Computed values

r2SCAN+rVV10 run on AlHgS₂ (P1̄) finished: unit cell volume (16 atoms) = 382.9 Å³
PBE+D3(BJ) run on NbS₄W (P6̄m2) finished: unit cell volume (Z = 1) = 108.0 Å³, volume per atom = 17.99 Å³
r2SCAN run on Ba2ZnZrS5 (Pmc21) finished: unit cell volume (18 atoms) = 481.3 Å³, volume per atom = 26.74 Å³
HSE06 run on AlBi₂LaO₆ (R3) finished: unit cell volume (hexagonal axes, 30 atoms) = 436.1 Å³, volume per atom = 14.54 Å³
rVV10 run on C₁₀H₆P₄O₄ (Fmmm) finished: unit cell volume = 1321 Å³, number of atoms in the cell = 96, volume per atom = 13.76 Å³
PBE run on GeSi₅W₃ (Imm2) finished: unit cell volume (Z = 2) = 251.9 Å³
rev-vdW-DF2 run on HfSTe (P3m1) finished: unit cell volume (3 atoms) = 78.03 Å³, volume per atom = 26.01 Å³
HSE06 run on Pb5S2Se3 (R-3m) finished: unit cell volume (hexagonal axes) = 846.8 Å³, number of formula units Z = 3
r2SCAN run on GdLiTe₂ (P3m1) finished: unit cell volume (Z = 1) = 129.0 Å³, volume per atom = 32.26 Å³
CHGNet 0.3.0 (machine-learned potential) run on BSb (Pm3̄m) finished: unit cell volume = 32.42 Å³, number of formula units Z = 1
r2SCAN+rVV10 run on BiLi₂Te₄Y (P2/m) finished: unit cell volume (8 atoms) = 231.4 Å³
PET-OMAD-S (machine-learned potential) run on Hf₇NbSi₈ (Pmmm) finished: unit cell volume (16 atoms) = 271.8 Å³